Calculated properties

Within DFT (PBEsol), In2SbP (P-4m2) is found to have a lowest q = 0 optical phonon frequency ν$_{opt}$ (minus sign if imaginary) of 46.82 cm⁻¹, an isotropic average of the lattice thermal conductivity tensor at 300 K of 11.81 W/(m·K), a κ$_{ph}$(300 K) perpendicular to the c axis of 12.65 W/(m·K), a lattice thermal conductivity parallel to c (300 K) of 10.13 W/(m·K) and an average κ$_L$ at 300 K (isotopically pure) of 11.86 W/(m·K).

VCrNi$_8$ (No. 83) (under biaxial strain of -1.2% in the (001) plane) was studied in DFT (PBEsol), where its lowest q = 0 optical phonon frequency ν$_{opt}$ (minus sign if imaginary) equals 173.9 cm⁻¹.

CSi$_{11}$ (No. 115) was studied in DFT (r2SCAN), where its lowest q = 0 optical phonon frequency ν$_{opt}$ (minus sign if imaginary) equals 102.6 cm⁻¹, its isotropic average of the lattice thermal conductivity tensor at 300 K equals 32.42 W/(m·K), its κ$_{ph}$(300 K) perpendicular to the c axis equals 33.50 W/(m·K), its lattice thermal conductivity parallel to c (300 K) equals 30.25 W/(m·K) and its average κ$_L$ at 300 K (isotopically pure) equals 33.16 W/(m·K).

Within SevenNet-l3i5 (machine-learned potential), MgPd$_2$Ga (No. 123) is found to have a lowest q = 0 optical phonon frequency ν$_{opt}$ (minus sign if imaginary) of 83.96 cm⁻¹.

ZnSnAs2 (R3m) was studied in PET-MAD-S 1.6 (machine-learned potential), where its lowest q = 0 optical phonon frequency ν$_{opt}$ (minus sign if imaginary) equals 48.15 cm⁻¹.

CdGe$_2$SeTe$_2$ (No. 156) was studied in r2SCAN+rVV10, where its lowest q = 0 optical phonon frequency ν$_{opt}$ (minus sign if imaginary) equals 42.79 cm⁻¹.

InAl$_3$P$_3$Bi (No. 156) was studied in DFT (r2SCAN), where its lowest q = 0 optical phonon frequency ν$_{opt}$ (minus sign if imaginary) equals 40.49 cm⁻¹.

Mg3HgS2Se2 (R3m) was studied in DFT (PBEsol), where its lowest q = 0 optical phonon frequency ν$_{opt}$ (minus sign if imaginary) equals 27.58 cm⁻¹.